r2SCAN+rVV10 predicts that Hf7ZrO16 (space group I-4m2) has a unit cell volume of 528.5 Å³ and a number of formula units Z of 2. r2SCAN predicts that NbCrP (space group P-62m) has a unit cell volume (Z = 3) of 123.0 Å³. SCAN gives MgCdZn2O4 (space group Pm) a unit cell volume of 102.0 Å³ and a number of formula units Z of 1. optPBE-vdW gives CrB-type ZrSi a unit cell volume (8 atoms) of 143.3 Å³.